DFT results

When Co5Ni4Cu3 (Cm) is calculated with r²SCAN, the conventional cell volume is 260.6 Å³ and the number of atoms in the cell is 24. When tetragonal KU₂O₆ (#131) is calculated with r²SCAN+U, the conventional cell volume is 303.3 Å³ and the number of atoms in the cell is 18. When tetragonal BaAuZnGa₂ (#119) is calculated with r²SCAN, the conventional cell volume (10 atoms) is 225.0 Å³. When monoclinic Cu₂Si₂O₅ (#14) is calculated with r²SCAN+U+rVV10, the conventional cell volume is 503.3 Å³ and the number of formula units Z is 4. We ran PBE on InBN2 (P3m1) and found that its conventional cell volume (4 atoms) is 42.69 Å³ and its volume per atom is 10.67 Å³. When orthorhombic Lu₄CS₃ (#65) is calculated with SevenNet-0 (machine-learned potential), the conventional cell volume is 298.8 Å³ and the number of atoms in the cell is 16. When trigonal HfMo₂CN₂ (#164) is calculated with MACE-MPA-0 (machine-learned potential), the conventional cell volume is 65.82 Å³ and the number of formula units Z is 1. When orthorhombic Sr₃Ag₂Ge₃ (#63) is calculated with r²SCAN, the conventional cell volume (32 atoms) is 840.6 Å³ and the volume per atom is 26.27 Å³. We ran PBEsol on orthorhombic Hf₂Ta₃Al₆ (#65) and found that its conventional cell volume (Z = 2) is 372.9 Å³. When hexagonal Sr₂CuZn₂P₃ (#194) is calculated with r²SCAN, the conventional cell volume is 328.5 Å³, the number of formula units Z is 2 and the volume per atom is 20.53 Å³. We ran PET-MAD-S 1.6 (machine-learned potential) on tetragonal BaCaW₂O₈ (#82) and found that its conventional cell volume is 357.8 Å³ and its number of formula units Z is 2. We ran PET-MAD-S 1.6 (machine-learned potential) on rhombohedral CsAuH₂ (#166) (remark: doubtful: it relaxed to a cell whose proportions differ from the given one's by over 8%) and found that its conventional cell volume (hexagonal axes) is 328.2 Å³, its number of formula units Z is 3 and its volume per atom is 27.35 Å³. We ran PET-OMat-S+D3(BJ) (machine-learned potential) on Mg2CdO3 (Immm) and found that its conventional cell volume (Z = 2) is 129.6 Å³. We ran MACE-MPA-0 (machine-learned potential) on cubic UCo (#199) and found that its conventional cell volume is 250.7 Å³, its number of atoms in the cell is 16 and its volume per atom is 15.67 Å³. We ran r²SCAN on rhombohedral Zr₂V₃Mn (#166) and found that its conventional cell volume (hexagonal axes, 18 atoms) is 300.4 Å³. We ran GFN1-xTB (tight binding) on CaF2-type cobalt disilicide and found that its conventional cell volume is 164.1 Å³, its number of atoms in the cell is 12 and its volume per atom is 13.68 Å³. When cubic MnCoNi₂ (#216) is calculated with PET-OMat-S (machine-learned potential), the conventional cell volume (16 atoms) is 182.6 Å³. We ran PBE on rhombohedral NaVN₂ (#166) and found that its conventional cell volume (hexagonal axes, 12 atoms) is 124.7 Å³. We ran r²SCAN on orthorhombic FeCo₃Ni₄ (#71) and found that its conventional cell volume is 172.4 Å³ and its number of atoms in the cell is 16. When monoclinic BaMgTeSe (#6) is calculated with r²SCAN, the conventional cell volume is 251.5 Å³ and the number of atoms in the cell is 8. We ran rev-vdW-DF2 on hexagonal SrGa₂ (strontium digallide) (#191) and found that its conventional cell volume (Z = 1) is 76.55 Å³. When rhombohedral Co₂RuSi₂ (#160) is calculated with PET-OMat-S (machine-learned potential), the conventional cell volume (hexagonal axes) is 176.5 Å³, the number of formula units Z is 3 and the volume per atom is 11.77 Å³. When tetragonal In₃GaTe₄ (#97) is calculated with PET-MAD-S 1.6 (machine-learned potential), the conventional cell volume is 514.7 Å³ and the number of atoms in the cell is 16. We ran PBE on monoclinic Cs₂In₃I₁₁ (#5) and found that its conventional cell volume (32 atoms) is 3584 Å³.